Computed values

- InB3N4 (P-43m, no. 215): GFN1-xTB (tight binding) cell volume 65.62 Å³, number of formula units Z 1
- Cs2Hg2ZnSnSb4 (Pmn2_1, no. 31): HSE06 cell volume 678.4 Å³, number of formula units Z 2
- VRe (Pm-3m, no. 221): r2SCAN cell volume 27.58 Å³, number of atoms in the cell 2, volume per atom 13.79 Å³
- wurtzite AlN (P6_3mc, no. 186): LAK cell volume 41.87 Å³, number of formula units Z 2, volume per atom 10.47 Å³
- PbI2 (P4_2/mnm, no. 136): r2SCAN+rVV10 cell volume 273.7 Å³, number of formula units Z 2
- ZnAl3 (Cmmm, no. 65): MACE-MPA-0 (machine-learned potential) cell volume 130.1 Å³, number of atoms in the cell 8, volume per atom 16.26 Å³
- Ba3Ti2SnO9 (Pmm2, no. 25): vdW-DF2 cell volume 220.9 Å³, number of atoms in the cell 15
- ScCu2GaO4 (P-3m1, no. 164): r2SCAN cell volume 94.46 Å³, number of atoms in the cell 8, volume per atom 11.81 Å³